{"formula": "La2Pd4AgGe3", "sg": "P-4m2, #115", "xc": "r2SCAN meta-GGA", "absorptive part of the interband relative permittivity at 3 eV": 8.9, "absorptive part of the interband relative permittivity at 5 eV": 6.7}